strontium magnesium iridium oxide (Sr3MgIr2O9) (P-3m1) was studied in r2SCAN meta-GGA, where its convex hull distance ΔE_hull equals 11 meV/atom, its cohesion energy equals 5.28 eV per atom, its DOS at E_F equals 0.16 per eV per atom, its bare electronic specific heat coefficient γ equals 5.5 mJ/(mol K²), its calculated density equals 7.34 g/cc and its energy of formation including the spin-orbit interaction equals -2.166 eV per atom.

intermetallic Ba2RhSn6 (P-3m1) was studied in r2SCAN meta-GGA, where its convex hull distance ΔE_hull equals 56 meV/atom, its cohesion energy equals 3.77 eV per atom, its DOS at E_F equals 0.38 per eV per atom, its bare electronic specific heat coefficient γ equals 8.01 mJ/(mol K²), its calculated density equals 7.08 g/cc and its energy of formation including the spin-orbit interaction equals -0.543 eV per atom.

Within r²SCAN+rVV10, AsP (R3m) is found to have a convex hull distance ΔE_hull of 71 meV/atom, a cohesion energy of 3.23 eV per atom, a DOS at E_F of 0.07 per eV per atom, a bare electronic specific heat coefficient γ of 0.34 mJ/(mol K²) and a calculated density of 4.61 g/cc.

Sc3Sb2P (Fddd) was studied in r2SCAN meta-GGA, where its convex hull distance ΔE_hull equals 40 meV/atom, its cohesion energy equals 4.70 eV per atom, its DOS at E_F equals 0.15 per eV per atom, its bare electronic specific heat coefficient γ equals 2.10 mJ/(mol K²), its calculated density equals 4.91 g/cc and its energy of formation including the spin-orbit interaction equals -1.272 eV per atom.

Within r2SCAN meta-GGA, ZrTi4In (Cmmm) is found to have a convex hull distance ΔE_hull of 35 meV/atom, a cohesion energy of 4.59 eV per atom, a DOS at E_F of 0.92 per eV per atom, a bare electronic specific heat coefficient γ of 13.08 mJ/(mol K²) and a calculated density of 5.80 g/cc.

Within r2SCAN meta-GGA, hafnium palladium nitride (Hf2PdN) (Cmcm) is found to have a convex hull distance ΔE_hull of 62 meV/atom, a cohesion energy of 6.67 eV per atom, a DOS at E_F of 0.67 per eV per atom, a bare electronic specific heat coefficient γ of 6.28 mJ/(mol K²), a calculated density of 13.26 g/cc and an energy of formation including the spin-orbit interaction of -1.265 eV per atom.

Within r2SCAN meta-GGA, CeUCu2As2O2 (P4mm) is found to have a convex hull distance ΔE_hull of 0.0 meV/atom, a cohesion energy of 5.46 eV per atom, a DOS at E_F of 0.61 per eV per atom, a bare electronic specific heat coefficient γ of 11.44 mJ/(mol K²), a calculated density of 8.87 g/cc and an energy of formation including the spin-orbit interaction of -1.884 eV per atom.

Within r2SCAN meta-GGA, intermetallic Ti3Nb2In3 (Immm) is found to have a convex hull distance ΔE_hull of 37 meV/atom, a cohesion energy of 4.44 eV per atom, a DOS at E_F of 0.58 per eV per atom, a bare electronic specific heat coefficient γ of 10.96 mJ/(mol K²) and a calculated density of 7.37 g/cc.

intermetallic Y3Al (Pm-3m) was studied in r2SCAN meta-GGA, where its convex hull distance ΔE_hull equals 64 meV/atom, its cohesion energy equals 4.18 eV per atom, its DOS at E_F equals 0.79 per eV per atom, its bare electronic specific heat coefficient γ equals 7.40 mJ/(mol K²) and its calculated density equals 4.43 g/cc.

Within r2SCAN meta-GGA, intermetallic YAg2Al2 (I4/mmm) is found to have a convex hull distance ΔE_hull of 71 meV/atom, a cohesion energy of 3.73 eV per atom, a DOS at E_F of 0.49 per eV per atom, a bare electronic specific heat coefficient γ of 5.80 mJ/(mol K²) and a calculated density of 5.97 g/cc.

Within r2SCAN meta-GGA, intermetallic AgAuSn3 (C2/c) is found to have a convex hull distance ΔE_hull of 80 meV/atom, a cohesion energy of 3.19 eV per atom, a DOS at E_F of 0.33 per eV per atom, a bare electronic specific heat coefficient γ of 3.85 mJ/(mol K²), a calculated density of 9.29 g/cc and an energy of formation including the spin-orbit interaction of 0.018 eV per atom.

mercury ruthenium fluoride (Hg3RuF6) (P-31m) was studied in r2SCAN meta-GGA, where its convex hull distance ΔE_hull equals 39 meV/atom, its cohesion energy equals 2.81 eV per atom, its DOS at E_F equals 0.18 per eV per atom, its bare electronic specific heat coefficient γ equals 4.2 mJ/(mol K²), its calculated density equals 8.26 g/cc and its energy of formation including the spin-orbit interaction equals -1.516 eV per atom.